First-principles data

- ordered Ga0.75Al0.25N (P3m1, no. 156): r2SCAN cell volume per atom 11.2 Å^3/atom
- AgBSe2 (110) (I-42d, no. 122), 4.0 Å thin film: HSE06 VBM depth below vacuum 6.45 eV
- Y2La4Ca (R-3m, no. 166): r2SCAN energy above the convex hull 14 meV atom⁻¹, cohesive energy 3.71 eV atom⁻¹, ρ 4.88 g/cm3
- GdGa0.375Al0.625O3 (Pnma, no. 62), random solid solution: r2SCAN E_f -3.33 eV atom⁻¹
- ordered PdSi0.25Ge0.75 (Pmm2, no. 25): PBEsol average DOS within approximately ±0.2 eV of the Fermi level 0.744 states/eV per atom
- C2H7CeO8S (P-1, no. 2): r²SCAN+rVV10 n(Ce 5d) per atom summed over filled states 1.1, cerium 5d band centre (filled states only, valence band top at zero) -6.84 eV, n(Ce 4f) per atom summed over filled states 1.2, cerium 4f band centre (filled states only, valence band top at zero) -0.30 eV, n(H 1s) per atom summed over filled states 0.5, hydrogen 1s band centre (filled states only, valence band top at zero) -8.23 eV
- Ru3Ba4PoO12 (C2/m, no. 12): r2SCAN n(O 2p) per atom summed over filled states 5.0, oxygen 2p band centre (filled states only, valence band top at zero) -3.79 eV
- Ga6Pt3La (P2_1/m, no. 11): r2SCAN calculated band gap including spin-orbit coupling 0.00 eV